When BaTaO3 (Pm-3m) is calculated with DFT (r2SCAN), the unit cell volume (Z = 1) is 68.51 Å³.
We ran HSE06+D3 on Bi2SnTe4 (R-3m) and found that its cell volume V (hexagonal axes, Z = 3) is 669.3 Å³ and its volume per atom is 31.87 Å³.
We ran Tersoff (force field) on SiGe7 (P-43m) and found that its volume of the unit cell is 178.2 Å³ and its number of formula units Z is 1.
We ran AM05 on Pb2H2O2ClBr (P3m1) and found that its cell volume V is 154.9 Å³, its number of atoms in the cell is 8 and its volume per atom is 19.37 Å³.